Simulation summary

Q: What does r²SCAN give for Nb3AlC (space group Cmcm)?
A: The unit cell volume is 301.0 Å³, the number of atoms in the cell is 20 and the volume per atom is 15.05 Å³.

Task: estimate the PBE result for PbZrSe3 (space group P4mm).
Answer: volume of the conventional unit cell (5 atoms) 157.9 Å³

Q: What does PBEsol give for Y2ZnGeO6 (space group R-3)?
A: The conventional cell volume (hexagonal axes, 30 atoms) is 333.4 Å³.

Task: estimate the AM05 result for TiIrGe (space group P-6m2).
Answer: volume of the conventional unit cell 43.99 Å³ and number of formula units Z 1

Q: What does r²SCAN give for rock-salt ZnTe (space group Fm-3m)?
A: The unit-cell volume (8 atoms) is 187.3 Å³ and the volume per atom is 23.41 Å³.

Q: What does r2SCAN+rVV10 give for SbF5 (space group C2/c)?
A: The cell volume V (Z = 4) is 331.2 Å³.

Q: What does PET-MAD-S 1.6+D3(BJ) (machine-learned potential) give for Cu4Hg2Si2Te3S5 (space group Pm)?
A: The cell volume is 351.6 Å³ and the number of formula units Z is 1.

Q: What does r2SCAN+rVV10 give for TlAgO2 (space group R-3m)?
A: The unit cell volume (hexagonal axes, Z = 3) is 192.4 Å³ and the volume per atom is 16.03 Å³.